First-principles data

- Cu4P (No. 121): r2SCAN reflectance (450 nm) 54 %, reflectance (550 nm) 56 %, reflectance (633 nm) 51 %, reflectance (650 nm) 50 %
- Mn2Ni9Al (P4/mmm): r2SCAN reflectance (450 nm) 59 %, reflectance (550 nm) 63 %, reflectance (633 nm) 61 %, reflectance (650 nm) 60 %
- PtSr2Ge3 (No. 69): r2SCAN reflectance (450 nm) 41 %, reflectance (550 nm) 42 %, reflectance (633 nm) 38 %, reflectance (650 nm) 38 %
- Zn2SrGe2 (No. 12): r2SCAN reflectance (450 nm) 56 %, reflectance (550 nm) 53 %, reflectance (633 nm) 55 %, reflectance (650 nm) 55 %
- NiLaAsO (No. 129): r2SCAN reflectance (450 nm) 31 %, reflectance (550 nm) 31 %, reflectance (633 nm) 30 %, reflectance (650 nm) 31 %
- LiEuAsS3 (P21/c): r2SCAN reflectance (450 nm) 26 %, reflectance (550 nm) 21 %, reflectance (633 nm) 20 %, reflectance (650 nm) 20 %
- GaMg2Y (No. 123): r2SCAN reflectance (450 nm) 59 %, reflectance (550 nm) 61 %, reflectance (633 nm) 56 %, reflectance (650 nm) 56 %
- Pd5CaSi (No. 123): r2SCAN reflectance (450 nm) 51 %, reflectance (550 nm) 53 %, reflectance (633 nm) 53 %, reflectance (650 nm) 53 %